| Crystal | Symmetry | Method | Result |
|---|---|---|---|
| NaTl-type InLi | - | DFT (r2SCAN) | cell volume V (Z = 8) 318.7 Å³ |
| gallium lead bromide Ga2PbBr6 | No. 146 | DFT-LDA | conventional cell volume (hexagonal axes) 831.0 Å³; number of formula units Z 3 |
| cubic BaTiO3 | Pm-3m | rSCAN | cell volume V 64.14 Å³; number of formula units Z 1 |
| KRbLaYTe4 | P2/m | vdW-DF-cx | cell volume 300.7 Å³; number of formula units Z 1 |
| LaPtGa3 | I4mm | hybrid DFT (HSE06) | conventional cell volume (Z = 2) 201.3 Å³ |
| CaBr2·2H2O | C2/m | r2SCAN+D3 | cell volume (Z = 2) 297.2 Å³ |
| La2Ru2Al2C | C2/m | PET-OMat-S (machine-learned potential) | conventional cell volume 284.0 Å³; number of atoms in the cell 14; volume per atom 20.29 Å³ |
| lanthanum nickel carbide | No. 38 | DFT-LDA | cell volume V 105.4 Å³; number of formula units Z 2 |